Simulation summary

Tl2Cu2Zr3S8 (C2/m)
functional: r²SCAN
EFG V_zz (Tl): -4.85 ×10²¹ V/m²
(V_xx − V_yy)/V_zz at the Tl site: 0.28
EFG V_zz (Cu): 0.36 ×10²¹ V/m²
(V_xx − V_yy)/V_zz at the Cu site: 0.70
abs(C_Q) for Cu: 1.91 MHz
highest ν_NQR(Cu): 1.03 MHz

Mg2Ni6C (Fm-3m, no. 225)
functional: r²SCAN
EFG V_zz (Mg): 0.00 ×10²¹ V/m²
EFG V_zz (Ni): 1.78 ×10²¹ V/m²
(V_xx − V_yy)/V_zz at the Ni site: 0.00
abs(C_Q) for Ni: 6.99 MHz
highest ν_NQR(Ni): 3.50 MHz
EFG V_zz (C): 0.00 ×10²¹ V/m²

Sc3PSe2 (Immm, no. 71)
functional: r²SCAN
EFG V_zz (P): 1.72 ×10²¹ V/m²
(V_xx − V_yy)/V_zz at the P site: 0.09
EFG V_zz (Se): -2.97 ×10²¹ V/m²
(V_xx − V_yy)/V_zz at the Se site: 0.75

HfMnCu4 (F-43m)
functional: r²SCAN
EFG V_zz (Hf): 0.00 ×10²¹ V/m²
EFG V_zz (Mn): 0.00 ×10²¹ V/m²
EFG V_zz (Cu): -4.02 ×10²¹ V/m²
(V_xx − V_yy)/V_zz at the Cu site: 0.00
abs(C_Q) for Cu: 21.4 MHz
highest ν_NQR(Cu): 10.7 MHz

K3SbTe3 (P213)
functional: r2SCAN+rVV10
EFG V_zz (Sb): -18.9 ×10²¹ V/m²
(V_xx − V_yy)/V_zz at the Sb site: 0.00
abs(C_Q) for Sb: 248 MHz
highest ν_NQR(Sb): 74.3 MHz
EFG V_zz (Te): 55.5 ×10²¹ V/m²
(V_xx − V_yy)/V_zz at the Te site: 0.11

Ni3Mn3S8 (R-3m, no. 166)
functional: r²SCAN
EFG V_zz (Mn): -0.52 ×10²¹ V/m²
(V_xx − V_yy)/V_zz at the Mn site: 0.94
abs(C_Q) for Mn: 4.13 MHz
highest ν_NQR(Mn): 1.10 MHz

ZrTa2Sn (Cmcm, no. 63)
functional: r²SCAN
EFG V_zz (Zr): -4.60 ×10²¹ V/m²
(V_xx − V_yy)/V_zz at the Zr site: 0.86
abs(C_Q) for Zr: 19.6 MHz
highest ν_NQR(Zr): 5.30 MHz
EFG V_zz (Sn): 2.56 ×10²¹ V/m²
(V_xx − V_yy)/V_zz at the Sn site: 0.87

Hf2TiS4 (C2/m, no. 12)
functional: r²SCAN
EFG V_zz (Hf): -12.0 ×10²¹ V/m²
(V_xx − V_yy)/V_zz at the Hf site: 0.09
abs(C_Q) for Hf: 977 MHz
highest ν_NQR(Hf): 209 MHz
EFG V_zz (Ti): -2.76 ×10²¹ V/m²
(V_xx − V_yy)/V_zz at the Ti site: 0.80

Sc8CAs3Se3 (R-3m)
functional: r²SCAN
EFG V_zz (Se): 1.86 ×10²¹ V/m²
(V_xx − V_yy)/V_zz at the Se site: 0.98

C16H14BrNO2S2 (P-1, no. 2)
functional: r2SCAN+rVV10
EFG V_zz (N): -7.51 ×10²¹ V/m²
(V_xx − V_yy)/V_zz at the N site: 0.15
abs(C_Q) for N: 3.71 MHz
highest ν_NQR(N): 2.92 MHz
EFG V_zz (Br): 74.7 ×10²¹ V/m²
(V_xx − V_yy)/V_zz at the Br site: 0.09

C16H16Cl4N2O6U (P-1, no. 2)
functional: r2SCAN+rVV10
EFG V_zz (N): 1.61 ×10²¹ V/m²
(V_xx − V_yy)/V_zz at the N site: 0.57
abs(C_Q) for N: 0.797 MHz
highest ν_NQR(N): 0.711 MHz
EFG V_zz (U): 75.0 ×10²¹ V/m²
(V_xx − V_yy)/V_zz at the U site: 0.20

Ag2Cd(CO3)2 (R-3, no. 148)
functional: r²SCAN
EFG V_zz (Ag): 2.15 ×10²¹ V/m²
(V_xx − V_yy)/V_zz at the Ag site: 0.00
EFG V_zz (Cd): -1.16 ×10²¹ V/m²
(V_xx − V_yy)/V_zz at the Cd site: 0.00
EFG V_zz (C): 2.89 ×10²¹ V/m²
(V_xx − V_yy)/V_zz at the C site: 0.00

Mg4Pd5Al (P4/mmm, no. 123)
functional: r²SCAN
EFG V_zz (Al): -0.16 ×10²¹ V/m²
(V_xx − V_yy)/V_zz at the Al site: 0.00
abs(C_Q) for Al: 0.565 MHz
highest ν_NQR(Al): 0.170 MHz

Hf4InN (P2/m)
functional: r²SCAN
EFG V_zz (In): -8.90 ×10²¹ V/m²
(V_xx − V_yy)/V_zz at the In site: 0.84
abs(C_Q) for In: 166 MHz
highest ν_NQR(In): 26.0 MHz
EFG V_zz (N): -1.92 ×10²¹ V/m²
(V_xx − V_yy)/V_zz at the N site: 0.33

CoPSe (Pca21, no. 29)
functional: r²SCAN
EFG V_zz (Se): 15.6 ×10²¹ V/m²
(V_xx − V_yy)/V_zz at the Se site: 0.08

Y8SiTe4Se3 (R-3m, no. 166)
functional: r2SCAN+rVV10
EFG V_zz (Si): 0.06 ×10²¹ V/m²
(V_xx − V_yy)/V_zz at the Si site: 0.00
EFG V_zz (Se): 1.51 ×10²¹ V/m²
(V_xx − V_yy)/V_zz at the Se site: 0.33

ScAu2Sn (Cmcm, no. 63)
functional: r²SCAN
EFG V_zz (Sc): 2.26 ×10²¹ V/m²
(V_xx − V_yy)/V_zz at the Sc site: 0.63
abs(C_Q) for Sc: 12.0 MHz
highest ν_NQR(Sc): 2.47 MHz
EFG V_zz (Sn): -12.4 ×10²¹ V/m²
(V_xx − V_yy)/V_zz at the Sn site: 0.66

Mg2RhGe2 (P4/mbm, no. 127)
functional: r²SCAN
EFG V_zz (Ge): -8.08 ×10²¹ V/m²
(V_xx − V_yy)/V_zz at the Ge site: 0.56
abs(C_Q) for Ge: 38.3 MHz
highest ν_NQR(Ge): 6.22 MHz

BiMoS (C2/m, no. 12)
functional: r2SCAN+rVV10
EFG V_zz (Bi): -68.3 ×10²¹ V/m²
(V_xx − V_yy)/V_zz at the Bi site: 0.55
abs(C_Q) for Bi: 697 MHz
highest ν_NQR(Bi): 113 MHz
EFG V_zz (Mo): -3.89 ×10²¹ V/m²
(V_xx − V_yy)/V_zz at the Mo site: 0.22

Nb6FePt (Pm-3, no. 200)
functional: r²SCAN
EFG V_zz (Nb): 10.2 ×10²¹ V/m²
(V_xx − V_yy)/V_zz at the Nb site: 0.03
abs(C_Q) for Nb: 79.1 MHz
highest ν_NQR(Nb): 13.2 MHz
EFG V_zz (Fe): 0.00 ×10²¹ V/m²
EFG V_zz (Pt): 0.00 ×10²¹ V/m²

ZrAuGe (Pnma, no. 62)
functional: r²SCAN
EFG V_zz (Zr): -3.97 ×10²¹ V/m²
(V_xx − V_yy)/V_zz at the Zr site: 0.36
abs(C_Q) for Zr: 16.9 MHz
highest ν_NQR(Zr): 4.94 MHz
EFG V_zz (Ge): 7.93 ×10²¹ V/m²
(V_xx − V_yy)/V_zz at the Ge site: 0.41

Sr2ZnInO5 (Cmc21, no. 36)
functional: r²SCAN
EFG V_zz (Zn): 7.05 ×10²¹ V/m²
(V_xx − V_yy)/V_zz at the Zn site: 0.93
abs(C_Q) for Zn: 20.8 MHz
highest ν_NQR(Zn): 5.57 MHz
EFG V_zz (In): 6.96 ×10²¹ V/m²
(V_xx − V_yy)/V_zz at the In site: 0.44

Na2TlGaSe4 (I-42m)
functional: r2SCAN+rVV10
EFG V_zz (Ga): -0.74 ×10²¹ V/m²
(V_xx − V_yy)/V_zz at the Ga site: 0.00
abs(C_Q) for Ga: 3.04 MHz
highest ν_NQR(Ga): 1.52 MHz
EFG V_zz (Se): -25.0 ×10²¹ V/m²
(V_xx − V_yy)/V_zz at the Se site: 0.53

Mg4Pd2In (P63/mmc, no. 194)
functional: r²SCAN
EFG V_zz (In): 14.4 ×10²¹ V/m²
(V_xx − V_yy)/V_zz at the In site: 0.00
abs(C_Q) for In: 268 MHz
highest ν_NQR(In): 44.7 MHz

Ca3ZnGa (Cmcm)
functional: r²SCAN
EFG V_zz (Zn): -0.58 ×10²¹ V/m²
(V_xx − V_yy)/V_zz at the Zn site: 0.05
abs(C_Q) for Zn: 1.71 MHz
highest ν_NQR(Zn): 0.513 MHz
EFG V_zz (Ga): 0.70 ×10²¹ V/m²
(V_xx − V_yy)/V_zz at the Ga site: 0.27

NaNpSe2 (R-3m, no. 166)
functional: r2SCAN+rVV10
EFG V_zz (Na): -0.032 ×10²¹ V/m²
(V_xx − V_yy)/V_zz at the Na site: 0.30
abs(C_Q) for Na: 0.079 MHz
highest ν_NQR(Na): 0.040 MHz
EFG V_zz (Se): -0.50 ×10²¹ V/m²
(V_xx − V_yy)/V_zz at the Se site: 0.06

NaYbS2 (R-3m)
functional: r²SCAN
EFG V_zz (Na): -0.17 ×10²¹ V/m²
(V_xx − V_yy)/V_zz at the Na site: 0.00
abs(C_Q) for Na: 0.422 MHz
highest ν_NQR(Na): 0.211 MHz
EFG V_zz (S): 1.74 ×10²¹ V/m²
(V_xx − V_yy)/V_zz at the S site: 0.07

YTi3Fe8 (R3m, no. 160)
functional: r²SCAN
EFG V_zz (Y): -0.24 ×10²¹ V/m²
(V_xx − V_yy)/V_zz at the Y site: 0.00

NaBeSb (P63/mmc, no. 194)
functional: r²SCAN
EFG V_zz (Na): -0.171 ×10²¹ V/m²
(V_xx − V_yy)/V_zz at the Na site: 0.00
abs(C_Q) for Na: 0.430 MHz
highest ν_NQR(Na): 0.215 MHz
EFG V_zz (Be): 0.87 ×10²¹ V/m²
(V_xx − V_yy)/V_zz at the Be site: 0.00

Zr2NbIr (P4/mmm, no. 123)
functional: r²SCAN
EFG V_zz (Zr): 5.64 ×10²¹ V/m²
(V_xx − V_yy)/V_zz at the Zr site: 0.36
abs(C_Q) for Zr: 24.0 MHz
highest ν_NQR(Zr): 7.03 MHz
EFG V_zz (Nb): -3.96 ×10²¹ V/m²
(V_xx − V_yy)/V_zz at the Nb site: 0.00

V4Ni15Cu (P4/mmm, no. 123)
functional: r²SCAN
EFG V_zz (Cu): 0.79 ×10²¹ V/m²
(V_xx − V_yy)/V_zz at the Cu site: 0.00
abs(C_Q) for Cu: 4.23 MHz
highest ν_NQR(Cu): 2.11 MHz

EuMgPd (Pnma, no. 62)
functional: r²SCAN
EFG V_zz (Eu): 6.78 ×10²¹ V/m²
(V_xx − V_yy)/V_zz at the Eu site: 0.22
abs(C_Q) for Eu: 148 MHz
highest ν_NQR(Eu): 44.0 MHz
EFG V_zz (Mg): -0.20 ×10²¹ V/m²
(V_xx − V_yy)/V_zz at the Mg site: 0.40